First-principles data

Ni2AlO4 [Fd-3m] was studied in PET-OMat-S (machine-learned potential), where its conventional cell volume equals 550.5 Å³, its number of atoms in the cell equals 56 and its volume per atom equals 9.830 Å³.